Simulation summary

r2SCAN predicts that Y$_{3}$AuS$_{6}$ (P$\bar{1}$, triclinic) (calculated at 600 K) has a lattice thermal conductivity along the a axis within a single 100 nm grain of 1.4 W/(m·K), a lattice thermal conductivity κ$_{L}$ of an individual 100 nm crystallite along the b axis of 1.7 W/(m·K) and a lattice thermal conductivity along the c axis within a single 100 nm grain of 1.2 W/(m·K). r²SCAN+U predicts that Ni4Nb2O9 (Pbcn) (at 600 K) has a lattice thermal conductivity along the a axis within a single 100 nm grain of 2.5 W/(m·K), a lattice thermal conductivity κ$_{L}$ of an individual 100 nm crystallite along the b axis of 3.0 W/(m·K) and a lattice thermal conductivity along the c axis within a single 100 nm grain of 2.3 W/(m·K). r2SCAN predicts that CuSiAsS (R3m) (at 600 K) has a lattice thermal conductivity along the a axis within a single 100 nm grain of 4.2 W/(m·K), a lattice thermal conductivity κ$_{L}$ of an individual 100 nm crystallite along the b axis of 4.2 W/(m·K) and a lattice thermal conductivity along the c axis within a single 100 nm grain of 2.3 W/(m·K). r²SCAN+rVV10 gives In2Te2Se (Cc) (at 300 K) a lattice thermal conductivity along the a axis within a single 100 nm grain of 1.3 W/(m·K), a lattice thermal conductivity κ$_{L}$ of an individual 100 nm crystallite along the b axis of 0.90 W/(m·K) and a lattice thermal conductivity along the c axis within a single 100 nm grain of 1.4 W/(m·K). r²SCAN+rVV10 predicts that Ag$_{2}$InGaTe$_{4}$ (I$\bar{4}$2m, tetragonal) (calculated at 300 K) has a lattice thermal conductivity along the a axis within a single 100 nm grain of 1.2 W/(m·K), a lattice thermal conductivity κ$_{L}$ of an individual 100 nm crystallite along the b axis of 1.2 W/(m·K) and a lattice thermal conductivity along the c axis within a single 100 nm grain of 0.74 W/(m·K). r2SCAN gives Cd2OSe (Pnma) (at 300 K) a lattice thermal conductivity along the a axis within a single 100 nm grain of 0.80 W/(m·K), a lattice thermal conductivity κ$_{L}$ of an individual 100 nm crystallite along the b axis of 1.5 W/(m·K) and a lattice thermal conductivity along the c axis within a single 100 nm grain of 0.81 W/(m·K). r2SCAN gives CsSb(PO$_{4}$)$_{2}$ (P$\bar{3}$, trigonal) (calculated at 300 K) a lattice thermal conductivity along the a axis within a single 100 nm grain of 2.5 W/(m·K), a lattice thermal conductivity κ$_{L}$ of an individual 100 nm crystallite along the b axis of 2.5 W/(m·K) and a lattice thermal conductivity along the c axis within a single 100 nm grain of 0.73 W/(m·K).